orthorhombic Tl2InMoF6 (Pmmn, orthorhombic) was studied in r2SCAN+U, where its μ_Mo equals 1.71 Bohr magnetons.
monoclinic K3CeU2S6 (C2/m, monoclinic) was studied in r2SCAN+rVV10, where its μ_Ce equals 1.08 Bohr magnetons and its μ_U equals 2.54 Bohr magnetons.
cubic HfCoNiGa (F-43m, cubic) was studied in DFT-r2SCAN, where its μ_Hf equals -0.03 Bohr magnetons, its μ_Co equals 1.47 Bohr magnetons, its μ_Ni equals 0.60 Bohr magnetons and its μ_Ga equals 0.03 Bohr magnetons.
tetragonal CePd2As2 (I4/mmm, tetragonal) was studied in DFT-r2SCAN, where its μ_Ce equals 0.94 Bohr magnetons.
C22H16Cl2CuN8O8 (P-1) was studied in r2SCAN+rVV10, where its μ_Cu equals 0.65 Bohr magnetons.
NbFeRu2 (Fm-3m) was studied in DFT-r2SCAN, where its μ_Nb equals -0.04 Bohr magnetons, its μ_Fe equals 3.47 Bohr magnetons and its μ_Ru equals 0.72 Bohr magnetons.
Within DFT-r2SCAN, orthorhombic CoNi2Pd3 (Pmmn, orthorhombic) is found to have a μ_Co of 2.22 Bohr magnetons and a μ_Ni of 0.99 Bohr magnetons.
Within DFT-r2SCAN, tetragonal Nb2VFe (P4/mmm, tetragonal) is found to have a μ_Nb of -0.24 Bohr magnetons, a μ_V of -0.46 Bohr magnetons and a μ_Fe of 1.80 Bohr magnetons.
MgPd14Pt (P4/mmm) was studied in DFT-r2SCAN, where its μ_Pt equals 0.41 Bohr magnetons.
cubic MnRhTe (F-43m, cubic) was studied in DFT-r2SCAN, where its μ_Mn equals 4.06 Bohr magnetons and its μ_Te equals -0.05 Bohr magnetons.
Within DFT-r2SCAN, tetragonal Fe5Ni4 (I4/mmm, tetragonal) is found to have a μ_Ni of 0.78 Bohr magnetons.
trigonal Cs3GdSb2O6 (P-3m1, trigonal) was studied in DFT-r2SCAN, where its μ_Gd equals 6.87 Bohr magnetons.